Calculated properties

With r2SCAN meta-GGA, we obtain for NbPt5Al (space group P4/mmm) an imaginary part of the interband dielectric function at 0.5 eV of 8.2, an imaginary part of the interband dielectric function at 0.75 eV of 11, an imaginary part of the interband dielectric function at 1 eV of 25, an imaginary part of the interband dielectric function at 1.25 eV of 31, an imaginary part of the interband dielectric function at 1.5 eV of 35 and an imaginary part of the interband dielectric function at 2 eV of 33.
With r2SCAN meta-GGA, we obtain for cubic TiTaRe4 (space group #216) (using the TiTaCr4 cell parameters) a calculated energy gap of 0.00 eV.
With r2SCAN meta-GGA, we obtain for hexagonal CaZnGe (space group #194) an average interband contribution to Im(ε) in the 800–2500 nm range of 12.
Calculations on rhombohedral RbMg4P2Bi (space group #166) with r2SCAN meta-GGA yield an atomic volume of 27.0 Å³/atom.
With r2SCAN meta-GGA, we obtain for tetragonal ZrFe4B4 (space group #137) a volume-specific absorption cross-section σ_abs/V of a small sphere in H₂O (400–700 nm) of 13 μm²/μm³ and a volume-specific absorption cross-section σ_abs/V of a small sphere in H₂O (700–1350 nm) of 3.9 μm²/μm³.
With Boltzmann equation in PET-MAD, on a structure that the potential relaxed and DFT didn't, we obtain for hexagonal BaLaY3Si3O13 (space group #173) (temperature: 300) a mean lattice thermal conductivity κL at 300 K (BTE, machine learning potential) of 1.76 W m⁻¹ K⁻¹, a lattice thermal conductivity along the most conductive direction at 300 K from the Boltzmann transport equation with a machine-learned potential of 2.16 W m⁻¹ K⁻¹, a lowest principal lattice thermal conductivity (LTC) at 300 K from a phonon BTE calculation with a machine learning potential (MLP) of 1.57 W m⁻¹ K⁻¹, a MLIP-based Boltzmann-transport lattice thermal conductivity anisotropy (highest/lowest direction) at 300 K of 1.38, a κL,avg (300 K, isotopically pure, BTE, MLIP) of 1.77 W m⁻¹ K⁻¹ and an average phonon linewidth-to-frequency ratio at 300 K from the Boltzmann transport equation with a machine-learned interatomic potential of 2.51 %.
Calculations on rhombohedral SiAsSe3 (space group #148) with r²SCAN+rVV10 yield a rigidity modulus of 10 GPa and a Young's modulus of elasticity of 26 GPa.
With r2SCAN meta-GGA, we obtain for monoclinic BiOs2O6 (space group #15) a maximum sphere-projected spin moment of 0.33 Bohr magnetons, an average spin splitting within 1 eV below the valence band maximum of 0.117 eV, an average spin splitting in the lowest 1 eV of unoccupied states of 0.076 eV, a maximum current spin polarization of 26 % and an energy difference E_non-AM − EAM between the most stable non-altermagnetic and altermagnetic orders of 1.6 meV per magnetic atom.
With r2SCAN meta-GGA, we obtain for rhombohedral LiFe2IO6 (space group #146) a lowest zone-center optical phonon frequency (negative if imaginary) of 102.2 1/cm.
Calculations on tetragonal YNiSb2 (space group #129) with r2SCAN meta-GGA yield an E_form of -0.75 eV atom⁻¹.
With r2SCAN meta-GGA, we obtain for tetragonal ZrNiBC (space group #129) an average QTAIM atomic volume of Zr of 11.7 Å³, an average QTAIM atomic volume of Ni of 11.1 Å³, an average QTAIM atomic volume of B of 6.4 Å³ and an average QTAIM atomic volume of C of 13.5 Å³.
With DFT (PBEsol), we obtain for BaB2HfO6 (space group R-3) (+2% uniaxial strain along [11-20]) a lowest zone-center optical phonon frequency (negative if imaginary) of 72.91 1/cm.
With r2SCAN meta-GGA, we obtain for orthorhombic BaSi6 (space group #63) a Drude plasma energy of 4.4 eV, a r.m.s. band velocity at the Fermi level of 0.64 ×10⁶ m/s, a logarithmic moment ωln of the Eliashberg function of 19 meV, an α²F(ω)/ω-weighted RMS phonon energy of 28 meV, an EPC constant λ × second moment of the phonon energy ⟨ω²⟩ of 490 meV² and a phonon energy at 50% of the integrated e-ph coupling strength λ of 19 meV.
With r2SCAN meta-GGA, we obtain for a neutral Mg vacancy in MgTa2O6 (space group P42/mnm) (Mg-rich) a defect formation energy of 9.22 eV.
With HSE06 hybrid DFT, we obtain for tetragonal Nb2FePtSn2 (space group #122) a calculated energy gap of 1.09 eV.
Calculations on orthorhombic Sr2ScSb2 (space group #72) with r²SCAN+rVV10 yield an average QTAIM atomic volume of Sr of 22.7 Å³, an average QTAIM atomic volume of Sc of 14.8 Å³ and an average QTAIM atomic volume of Sb of 56.6 Å³.
Calculations on interstitial Se in orthorhombic ordered Hg0.25Cd0.75Se (space group #31) (growth conditions giving the lowest defect formation energy) with r²SCAN+rVV10 with HSE06 band edges yield a formation energy ΔEf with the Fermi level at the center of the bandgap of 1.31 eV.
Calculations on hexagonal ScCdGa (space group #187) with HSE06 hybrid DFT yield a calculated energy gap of 0.00 eV.
Calculations on monoclinic BaZn2 (space group #15) with r2SCAN meta-GGA yield a Ba 5p orbital occupancy per atom of 6.0, an occupied Ba 5p band centre relative to EF of -14.00 eV, a Zn 3d orbital occupancy per atom of 10 and an occupied Zn 3d band centre relative to EF of -7.28 eV.
With r2SCAN meta-GGA, we obtain for rhombohedral BaZn2(AsO4)2 (space group #148) (temp. 300 K) a κph of 2.3 W m⁻¹ K⁻¹, a lattice thermal conductivity κl in the absence of isotopic disorder of 2.3 W m⁻¹ K⁻¹, a lattice thermal conductivity at a grain size of 100 nm of 1.9 W m⁻¹ K⁻¹, a thermal diffusivity due to phonons of 0.94 mm²/s, a volumetric heat capacity at constant volume of 2.41 MJ/(m³ K) and a heat-capacity-weighted anharmonic linewidth (% of frequency) of 3.3.
Calculations on the (11-20) surface of trigonal Ti3Fe4SiTe2 (space group #156) (nonmagnetic calculation) with r²SCAN+rVV10 yield a surface energy per unit area of 2.20 J m⁻².
With r²SCAN+rVV10, we obtain for cubic VFeSb (100) on top of orthorhombic FeAs2 (101) a work of interfacial separation of 2.93 J m⁻², a minimum distance across the interface d_min of 2.30 Å and an interfacial dipole of -0.82 eV.
Calculations on orthorhombic CsCuThSe3 (space group #63) with r²SCAN+rVV10 yield an electric field gradient Vzz at Cs of 4.78 ×10²¹ V/m², a Cs-site field-gradient asymmetry parameter of 0.95, an absolute value of eQV_zz/h at the cesium nucleus of 0.397 MHz, a position of the highest-frequency peak in the cesium NQR spectrum of 0.077 MHz, an electric field gradient Vzz at Cu of 0.34 ×10²¹ V/m² and a Cu-site field-gradient asymmetry parameter of 0.32.
Calculations on monoclinic K2Sb4S7 (space group #15) (temp. 300 K) with r²SCAN+rVV10 yield a median MFP of heat-carrying phonons of 13 nm, a median phonon group velocity (heat-carrying modes) of 1.4 km s⁻¹ and a thermal-conductivity-weighted median phonon lifetime of 8.2 ps.
With r²SCAN shifted to the HSE06 gap, we obtain for rhombohedral K3In3OsO8 (space group #166) a direct contribution to the absorption coefficient at 589 nm of 0.11 per μm and an ideal solar cell efficiency η (thickness L = 0.5 μm, direct absorption) of 16.1 %.
Calculations on AlH3 (space group R-3c) with r2SCAN meta-GGA yield a vibrational free energy at 50 K of 174 meV atom⁻¹, a vibrational free energy at 100 K of 174 meV atom⁻¹, a vibrational free energy at 200 K of 171 meV atom⁻¹, a vibrational free energy at 298 K of 165 meV atom⁻¹, a vibrational free energy at 600 K of 128 meV atom⁻¹ and a vibrational free energy at 1000 K of 40 meV atom⁻¹.
With r2SCAN meta-GGA, we obtain for Cu2BeSiSe4 (space group I-42m) a me* in the ab plane of 0.31 mₑ and an effective electron mass in the c direction of 0.63 mₑ.
Calculations on monoclinic C11H20Cl3NO3 (space group #4) with r²SCAN+rVV10 yield a me* at 8° from [10−1] of 34 mₑ, an electron effective mass along the b axis of 47 mₑ and a me* at 6° from [101] of 47 mₑ.
Calculations on cubic FePd7 (space group #225) with r2SCAN meta-GGA yield a bulk modulus B of 187 GPa.
With DFT (PBEsol), we obtain for orthorhombic Ta3NbRh4In2 (space group #38) (remark: without LO-TO splitting) a highest-frequency Γ mode without LO–TO splitting of 241 1/cm.
With r2SCAN meta-GGA, we obtain for Ba2HfZrN4 (space group P4mm) a Raman shift Δν̃ of the most intense peak of 715 1/cm, a percentage of the total Raman spectral area in the strongest line of 27, a Raman scattering efficiency of the most intense mode of 620 ×10⁻⁹ per cm per sr, a Raman scattering efficiency dS/dΩ summed over all modes of 2300 ×10⁻⁹ per cm per sr and an isotropic average of the electronic dielectric tensor of 6.63.
With linear response in r²SCAN, we obtain for hexagonal ordered Sc1.5In0.5N (space group #194) an electron-phonon coupling constant λ of 0.28.